## Bi<sub>4</sub>PdPt [#123]
PBEsol, harmonic results
ratio of upper to lower edge frequency of the lowest phonon band gap (PBEsol, 1 if no gap): 1
PBEsol zero-point energy: 16.1 meV atom⁻¹
PBEsol vibrational entropy S<sub>vib</sub> at 298 K: 291.6 J/(mol K)

## As<sub>2</sub>BaMo<sub>2</sub> [#71]
PBEsol, harmonic results
ratio of upper to lower edge frequency of the lowest phonon band gap (PBEsol, 1 if no gap): 1
PBEsol zero-point energy: 30.7 meV atom⁻¹
PBEsol vibrational entropy S<sub>vib</sub> at 298 K: 172.5 J/(mol K)
harmonic C<sub>v</sub>(298 K) from PBEsol: 117.0 J/(mol K)

## Ba<sub>2</sub>InO<sub>5</sub>Y [#46]
PBEsol, harmonic results
ratio of upper to lower edge frequency of the lowest phonon band gap (PBEsol, 1 if no gap): 1.17
PBEsol zero-point energy: 45.7 meV atom⁻¹
PBEsol vibrational entropy S<sub>vib</sub> at 298 K: 259.2 J/(mol K)

## NiSnTh [#216], element: Sn
PBEsol, harmonic results
ratio of upper to lower edge frequency of the lowest phonon band gap (PBEsol, 1 if no gap): 1
PBEsol zero-point energy: 23.1 meV atom⁻¹
PBEsol vibrational entropy S<sub>vib</sub> at 298 K: 118.2 J/(mol K)
harmonic C<sub>v</sub>(298 K) from PBEsol: 72.6 J/(mol K)
Sn-projected mean phonon frequency from PBEsol: 130 1/cm
Sn RMS thermal displacement per Cartesian direction at 298 K from PBEsol: 0.074 Å

## YbNiGeF [P4/nmm]
PBEsol, harmonic results
ratio of upper to lower edge frequency of the lowest phonon band gap (PBEsol, 1 if no gap): 1
PBEsol zero-point energy: 32.5 meV atom⁻¹
PBEsol vibrational entropy S<sub>vib</sub> at 298 K: 134.8 J/(mol K)

## CMgN<sub>2</sub> [#166]
PBEsol, harmonic results
ratio of upper to lower edge frequency of the lowest phonon band gap (PBEsol, 1 if no gap): 1.24
PBEsol zero-point energy: 108.5 meV atom⁻¹
PBEsol vibrational entropy S<sub>vib</sub> at 298 K: 58.4 J/(mol K)

## GePtSe [#29], element: Ge
PBEsol, harmonic results
ratio of upper to lower edge frequency of the lowest phonon band gap (PBEsol, 1 if no gap): 1.08
PBEsol zero-point energy: 32.9 meV atom⁻¹
PBEsol vibrational entropy S<sub>vib</sub> at 298 K: 94.8 J/(mol K)
Ge-projected mean phonon frequency from PBEsol: 203 1/cm
PBEsol average force constant of germanium: 191 N/m
Ge RMS thermal displacement per Cartesian direction at 0 K from PBEsol: 0.0366 Å

## B<sub>2</sub>Co<sub>5</sub>Mg<sub>2</sub>Si [#127]
PBEsol, harmonic results
ratio of upper to lower edge frequency of the lowest phonon band gap (PBEsol, 1 if no gap): 1.15
PBEsol zero-point energy: 59.5 meV atom⁻¹
PBEsol vibrational entropy S<sub>vib</sub> at 298 K: 193 J/(mol K)

## B<sub>2</sub>CsNbO<sub>6</sub> [#8], element: Cs
PBEsol, harmonic results
ratio of upper to lower edge frequency of the lowest phonon band gap (PBEsol, 1 if no gap): 1.24
PBEsol zero-point energy: 92.0 meV atom⁻¹
PBEsol vibrational entropy S<sub>vib</sub> at 298 K: 211 J/(mol K)
Cs-projected mean phonon frequency from PBEsol: 50 1/cm
PBEsol average force constant of cesium: 23 N/m

## C<sub>2</sub>MoZr [#194]
PBEsol, harmonic results
ratio of upper to lower edge frequency of the lowest phonon band gap (PBEsol, 1 if no gap): 1.7
PBEsol zero-point energy: 78.5 meV atom⁻¹
PBEsol vibrational entropy S<sub>vib</sub> at 298 K: 61.2 J/(mol K)
harmonic C<sub>v</sub>(298 K) from PBEsol: 70.0 J/(mol K)

## La<sub>2</sub>NNi [#63]
PBEsol, harmonic results
ratio of upper to lower edge frequency of the lowest phonon band gap (PBEsol, 1 if no gap): 1.07
PBEsol zero-point energy: 28.6 meV atom⁻¹
PBEsol vibrational entropy S<sub>vib</sub> at 298 K: 146.8 J/(mol K)
harmonic C<sub>v</sub>(298 K) from PBEsol: 94.4 J/(mol K)

## Li2CuSb [F-43m], element: Sb
PBEsol, harmonic results
ratio of upper to lower edge frequency of the lowest phonon band gap (PBEsol, 1 if no gap): 1.55
PBEsol zero-point energy: 39.3 meV atom⁻¹
PBEsol vibrational entropy S<sub>vib</sub> at 298 K: 121.6 J/(mol K)
Sb-projected mean phonon frequency from PBEsol: 114 1/cm
PBEsol average force constant of antimony: 115 N/m
Sb RMS thermal displacement per Cartesian direction at 0 K from PBEsol: 0.0386 Å

## Al<sub>5</sub>NiSc [#123]
PBEsol, harmonic results
ratio of upper to lower edge frequency of the lowest phonon band gap (PBEsol, 1 if no gap): 1
PBEsol zero-point energy: 45.9 meV atom⁻¹
PBEsol vibrational entropy S<sub>vib</sub> at 298 K: 165.2 J/(mol K)

## MgNaP [#129], element: Na, at: M
PBEsol, harmonic results
ratio of upper to lower edge frequency of the lowest phonon band gap (PBEsol, 1 if no gap): 1
PBEsol zero-point energy: 37.2 meV atom⁻¹
PBEsol vibrational entropy S<sub>vib</sub> at 298 K: 89.7 J/(mol K)
harmonic C<sub>v</sub>(298 K) from PBEsol: 68.4 J/(mol K)
GGA-PBEsol frequency ω of the lowest phonon branch at q = M (imaginary values listed as negative): 47 1/cm
Na-projected mean phonon frequency from PBEsol: 126 1/cm

## CsI2Br [R3m], element: Cs
PBEsol, harmonic results
ratio of upper to lower edge frequency of the lowest phonon band gap (PBEsol, 1 if no gap): 1.13
PBEsol zero-point energy: 11.8 meV atom⁻¹
PBEsol vibrational entropy S<sub>vib</sub> at 298 K: 240.8 J/(mol K)
harmonic C<sub>v</sub>(298 K) from PBEsol: 98.8 J/(mol K)
Cs-projected mean phonon frequency from PBEsol: 37 1/cm
Cs RMS thermal displacement per Cartesian direction at 298 K from PBEsol: 0.277 Å

## LiS<sub>2</sub>Sm [#166]
PBEsol, harmonic results
ratio of upper to lower edge frequency of the lowest phonon band gap (PBEsol, 1 if no gap): 1
PBEsol zero-point energy: 34.3 meV atom⁻¹
PBEsol vibrational entropy S<sub>vib</sub> at 298 K: 126.0 J/(mol K)

## LiTi2Al5 [P4/mmm]
PBEsol, harmonic results
ratio of upper to lower edge frequency of the lowest phonon band gap (PBEsol, 1 if no gap): 1.15
PBEsol zero-point energy: 51.5 meV atom⁻¹
PBEsol vibrational entropy S<sub>vib</sub> at 298 K: 168.0 J/(mol K)

## Ba<sub>4</sub>Bi<sub>2</sub>O [#107], element: Ba
PBEsol, harmonic results
ratio of upper to lower edge frequency of the lowest phonon band gap (PBEsol, 1 if no gap): 1.23
PBEsol zero-point energy: 17.6 meV atom⁻¹
PBEsol vibrational entropy S<sub>vib</sub> at 298 K: 346.5 J/(mol K)
Ba-projected mean phonon frequency from PBEsol: 75 1/cm
PBEsol average force constant of barium: 53 N/m
Ba RMS thermal displacement per Cartesian direction at 0 K from PBEsol: 0.0438 Å

## H<sub>2</sub>PRb [#11], element: Rb
PBEsol, harmonic results
ratio of upper to lower edge frequency of the lowest phonon band gap (PBEsol, 1 if no gap): 1.16
PBEsol zero-point energy: 106.2 meV atom⁻¹
PBEsol vibrational entropy S<sub>vib</sub> at 298 K: 124.0 J/(mol K)
harmonic C<sub>v</sub>(298 K) from PBEsol: 72.0 J/(mol K)
Rb-projected mean phonon frequency from PBEsol: 60 1/cm
Rb RMS thermal displacement per Cartesian direction at 298 K from PBEsol: 0.199 Å

## rhombohedral LaNiO<sub>3</sub>, element: Ni
PBEsol, harmonic results
ratio of upper to lower edge frequency of the lowest phonon band gap (PBEsol, 1 if no gap): 1.02
PBEsol zero-point energy: 54.5 meV atom⁻¹
PBEsol vibrational entropy S<sub>vib</sub> at 298 K: 113.5 J/(mol K)
harmonic C<sub>v</sub>(298 K) from PBEsol: 103.5 J/(mol K)
Ni-projected mean phonon frequency from PBEsol: 281 1/cm
Ni RMS thermal displacement per Cartesian direction at 298 K from PBEsol: 0.060 Å

## Ba<sub>3</sub>Bi<sub>2</sub> [#164]
PBEsol, harmonic results
ratio of upper to lower edge frequency of the lowest phonon band gap (PBEsol, 1 if no gap): 1
PBEsol zero-point energy: 12.0 meV atom⁻¹
PBEsol vibrational entropy S<sub>vib</sub> at 298 K: 280.5 J/(mol K)
harmonic C<sub>v</sub>(298 K) from PBEsol: 123.5 J/(mol K)

## LiSi<sub>8</sub> [#187]
PBEsol, harmonic results
ratio of upper to lower edge frequency of the lowest phonon band gap (PBEsol, 1 if no gap): 1
PBEsol zero-point energy: 55.5 meV atom⁻¹
PBEsol vibrational entropy S<sub>vib</sub> at 298 K: 196.2 J/(mol K)

## Ra2PdZrO6 [Fm-3m]
PBEsol, harmonic results
ratio of upper to lower edge frequency of the lowest phonon band gap (PBEsol, 1 if no gap): 1.09
PBEsol zero-point energy: 55.0 meV atom⁻¹
PBEsol vibrational entropy S<sub>vib</sub> at 298 K: 235 J/(mol K)

## AlKO<sub>6</sub>Si<sub>2</sub> [#4]
PBEsol, harmonic results
ratio of upper to lower edge frequency of the lowest phonon band gap (PBEsol, 1 if no gap): 1.19
PBEsol zero-point energy: 88.1 meV atom⁻¹
PBEsol vibrational entropy S<sub>vib</sub> at 298 K: 180 J/(mol K)
lab value: AlKO6Si2 (leucite, I41/a): standard entropy 180 J/(mol K) (298 K)